Calculated properties

vanadium dioxyfluoride (P1, triclinic) | r2SCAN | average QTAIM atomic volume of V: 6.5 Å³ | average QTAIM atomic volume of O: 14.4 Å³ | average QTAIM atomic volume of F: 13.2 Å³
GdYRu2Si4 (Pm, monoclinic) | r2SCAN | Gd 5d partial density of states at the Fermi level per eV per Gd atom: 0.54 | Gd 4f partial density of states at the Fermi level per eV per Gd atom: 0.046 | Y 4d partial density of states at the Fermi level per eV per Y atom: 0.55 | Ru 4d partial density of states at the Fermi level per eV per Ru atom: 0.40 | Si 3p partial density of states at the Fermi level per eV per Si atom: 0.20